Calculated properties

Formula, Symmetry, Method, Result
hexagonal Ni2Cu3In, P6/mmm, r²SCAN, product of resistivity and electron mean free path along the least favourable axis 10.9 ×10⁻¹⁶ Ω m²
orthorhombic La3PtBi, Cmcm, r2SCAN+rVV10, product of resistivity and electron mean free path along the least favourable axis 30.5 ×10⁻¹⁶ Ω m²; transport spin polarisation -8 %
tetragonal Zr8RhPd3, P4/mmm, r²SCAN, product of resistivity and electron mean free path along the least favourable axis 26.2 ×10⁻¹⁶ Ω m²
Sc3AgN, I4/mcm, r²SCAN, product of resistivity and electron mean free path along the least favourable axis 21.9 ×10⁻¹⁶ Ω m²
rhombohedral Pd3Au2Zn2, R-3m, r²SCAN, product of resistivity and electron mean free path along the least favourable axis 15.4 ×10⁻¹⁶ Ω m²
orthorhombic LaPd2P, Cmcm, r²SCAN, product of resistivity and electron mean free path along the least favourable axis 19.1 ×10⁻¹⁶ Ω m²
orthorhombic LaY2Au6, Immm, r²SCAN, product of resistivity and electron mean free path along the least favourable axis 26.2 ×10⁻¹⁶ Ω m²
tetragonal Hf2TaFe5B2, P4/mbm, r²SCAN, product of resistivity and electron mean free path along the least favourable axis 57.8 ×10⁻¹⁶ Ω m²; transport spin polarisation 2 %
rhombohedral Ca2IrB, R3m, r2SCAN+rVV10, product of resistivity and electron mean free path along the least favourable axis 35.9 ×10⁻¹⁶ Ω m²
rhombohedral YSc2N, R-3m, r²SCAN, product of resistivity and electron mean free path along the least favourable axis 46.5 ×10⁻¹⁶ Ω m²
tetragonal Sc3TiIr4, P4/mmm, r²SCAN, product of resistivity and electron mean free path along the least favourable axis 32.2 ×10⁻¹⁶ Ω m²
hexagonal YAu2Al3, P6/mmm, r²SCAN, product of resistivity and electron mean free path along the least favourable axis 19.5 ×10⁻¹⁶ Ω m²
MnRhCu2, P4/mmm, r²SCAN, product of resistivity and electron mean free path along the least favourable axis 18.1 ×10⁻¹⁶ Ω m²
tetragonal YMg8Ag4, I4/mmm, r²SCAN, product of resistivity and electron mean free path along the least favourable axis 16.2 ×10⁻¹⁶ Ω m²
hexagonal Sc2FeAl3, P6_3/mmc, r²SCAN, product of resistivity and electron mean free path along the least favourable axis 29.4 ×10⁻¹⁶ Ω m²
Ca2RuGa6, P-3m1, r²SCAN, product of resistivity and electron mean free path along the least favourable axis 23.4 ×10⁻¹⁶ Ω m²
Ti4Rh2In5, P2/m, r²SCAN, product of resistivity and electron mean free path along the least favourable axis 64.6 ×10⁻¹⁶ Ω m²
hexagonal LaPd4Ga6, P-6m2, r²SCAN, product of resistivity and electron mean free path along the least favourable axis 19.5 ×10⁻¹⁶ Ω m²
hexagonal Y2Rh3Zn, P6_3/mmc, r²SCAN, product of resistivity and electron mean free path along the least favourable axis 14.5 ×10⁻¹⁶ Ω m²
monoclinic Zr8Te2S, C2/m, r²SCAN, product of resistivity and electron mean free path along the least favourable axis 37.2 ×10⁻¹⁶ Ω m²
triclinic Pd2Pt4Sn, P1, r²SCAN, product of resistivity and electron mean free path along the least favourable axis 21.7 ×10⁻¹⁶ Ω m²
Co2N, P-31m, r²SCAN, product of resistivity and electron mean free path along the least favourable axis 18.9 ×10⁻¹⁶ Ω m²
orthorhombic CaMg2Zn6, Immm, r²SCAN, product of resistivity and electron mean free path along the least favourable axis 15.5 ×10⁻¹⁶ Ω m²
TbCo4B, P6/mmm, r²SCAN, product of resistivity and electron mean free path along the least favourable axis 18.1 ×10⁻¹⁶ Ω m²; transport spin polarisation 41 %